First-principles data

## Ca1 Cu2 Ge2 (space group I4/mmm, #139), (101) surface plane, terminated by a half-occupied layer of Ca over Cu
r2SCAN results
surface energy γ: 1.13 J/m2

## Ag3 In1 S4 Ti1 (space group P-43m, #215)
r2SCAN results
bandgap (r2SCAN, SOC not included): 1.69 eV

## half-Heusler VCoGe
optB86b-vdW results
ΔEf: -0.41 eV atom⁻¹

## In2 N1 Zr6 (space group Fm-3m, #225)
r2SCAN results
electron occupation of the 4d subshell per zirconium atom: 2.9
occupied Zr 4d band center relative to the Fermi level: -1.60 eV
electron occupation of the 5s subshell per indium atom: 1.1
occupied In 5s band center relative to the Fermi level: -6.25 eV
electron occupation of the 5p subshell per indium atom: 2.5
occupied In 5p band center relative to the Fermi level: -2.25 eV